DFT results

| crystal | symmetry | method | result | measured |
|---|---|---|---|---|
| tetragonal Cs2PtI2Cl4 | I4/mmm, No. 139 | GGA-PBE | volumetric mass density 4.28 g cm⁻³; energy relative to competing phases 12 meV atom⁻¹; cohesive energy 2.85 eV per atom | - |
| cubic rubidium sodium lutetium chloride Rb2NaLuCl6 | Fm-3m, No. 225 | GGA-PBE | volumetric mass density 3.15 g cm⁻³; energy relative to competing phases -3 meV atom⁻¹; cohesive energy 3.66 eV per atom | - |
| Ta2Ru3RhB4 | P1 | GGA-PBE | volumetric mass density 11.82 g cm⁻³; energy relative to competing phases 14 meV atom⁻¹; cohesive energy 7.24 eV per atom; DOS at EF 0.78 per eV per atom | - |
| monoclinic lanthanum silver bismuth telluride LaAg2BiTe4 | P2/m, No. 10 | r²SCAN+rVV10 | volumetric mass density 7.40 g cm⁻³; energy relative to competing phases 85 meV atom⁻¹; cohesive energy 3.52 eV per atom | - |
| cubic GeAsH | P213, No. 198 | r²SCAN+rVV10 | volumetric mass density 4.60 g cm⁻³; energy relative to competing phases 98 meV atom⁻¹; cohesive energy 3.09 eV per atom | - |
| hexagonal RbHg(CO3)F | P-6m2, No. 187 | r²SCAN | volumetric mass density 5.66 g cm⁻³; energy relative to competing phases 42 meV atom⁻¹; cohesive energy 4.17 eV per atom | - |
| monoclinic ordered Ac2Te2.5S0.5 | P21/m, No. 11 | r²SCAN+rVV10 | volumetric mass density 7.34 g cm⁻³; energy relative to competing phases 18 meV atom⁻¹; cohesive energy 5.11 eV per atom | - |
| WCoSn | F-43m | r²SCAN | volumetric mass density 11.92 g cm⁻³; energy relative to competing phases 391 meV atom⁻¹; cohesive energy 4.93 eV per atom; DOS at EF 1.42 per eV per atom | - |
| monoclinic Bi2Ir3AsS3 | C2, No. 5 | r²SCAN+D4 | volumetric mass density 11.19 g cm⁻³; energy relative to competing phases 211 meV atom⁻¹ | - |
| Pb3GeS4 | P-1 | r²SCAN | volumetric mass density 6.62 g cm⁻³; energy relative to competing phases 44 meV atom⁻¹; cohesive energy 3.56 eV per atom | - |
| rhombohedral Hf2V3Cr intermetallic | R-3m, No. 166 | GGA-PBE | volumetric mass density 9.74 g cm⁻³; energy relative to competing phases 4 meV atom⁻¹; cohesive energy 5.54 eV per atom; DOS at EF 1.58 per eV per atom | - |
| monoclinic ThOF2 | P21/m, No. 11 | r²SCAN | volumetric mass density 7.58 g cm⁻³; cohesive energy 6.94 eV per atom | ThOF2 (phase not stated): density 9.1 g/cm³ |
| tetragonal gadolinium tungsten hydride GdWH8 | I4mm, No. 107 | r²SCAN | volumetric mass density 6.70 g cm⁻³; cohesive energy 3.24 eV per atom | - |
| tetragonal La2PdPtGe4Si2 | P4mm, No. 99 | GGA-PBEsol | volumetric mass density 8.05 g cm⁻³; DOS at EF 0.27 per eV per atom | - |
| Mn2TlAs2 | I4/mmm | r²SCAN | volumetric mass density 6.92 g cm⁻³; cohesive energy 3.16 eV per atom; DOS at EF 0.237 per eV per atom | - |
| Cr2TaWO8 | Imm2 | r²SCAN | volumetric mass density 7.68 g cm⁻³; cohesive energy 6.35 eV per atom | - |
| tetragonal CaBe(CO3)2 | P-4, No. 81 | r²SCAN | volumetric mass density 2.02 g cm⁻³; cohesive energy 5.98 eV per atom | - |
| TlCuMgTe2 | I-4m2 | r²SCAN+rVV10 | volumetric mass density 6.61 g cm⁻³; energy relative to competing phases 49 meV atom⁻¹; cohesive energy 3.15 eV per atom | - |
| LiCa2Tl | Fm-3m | r²SCAN | volumetric mass density 4.26 g cm⁻³; cohesive energy 2.32 eV per atom; DOS at EF 0.503 per eV per atom | - |
| monoclinic indium tin bromide InSn2Br5 | P21/c, No. 14 | r²SCAN+rVV10 | volumetric mass density 5.02 g cm⁻³; cohesive energy 2.93 eV per atom | - |
| tetragonal W2CoIr4Ga intermetallic | P4/mmm, No. 123 | r²SCAN | volumetric mass density 18.45 g cm⁻³; cohesive energy 6.78 eV per atom; DOS at EF 0.41 per eV per atom | - |
| CrB-type ThRu | - | r²SCAN+rVV10 | volumetric mass density 12.57 g cm⁻³; energy relative to competing phases -106 meV atom⁻¹; cohesive energy 7.09 eV per atom; DOS at EF 0.59 per eV per atom | - |
| orthorhombic strontium zinc oxide SrZnO2 | Pnma, No. 62 | r²SCAN | volumetric mass density 5.59 g cm⁻³; energy relative to competing phases -13 meV atom⁻¹; cohesive energy 4.56 eV per atom | - |
| Li3PrBi2 | P-3m1 | r²SCAN | volumetric mass density 6.68 g cm⁻³; energy relative to competing phases -21 meV atom⁻¹; DOS at EF 0.02 per eV per atom | - |